Calculated properties

Task: estimate the optB88-vdW result for a neutral strontium vacancy in ordered Sr0.5Ca0.5Ga2 [F-43m] (relative to the pure elements, supercell of 48 atoms) (remark: doubtful: it includes the strain energy of another functional's geometry).
Answer: formation energy 1.44 eV

Q: What does r2SCAN+U give for a neutral oxygen vacancy in BiNiO3 [P-1] (Wyckoff position 2i (0.14, 0.97, 0.75), O-rich limit)?
A: The formation energy is 1.29 eV.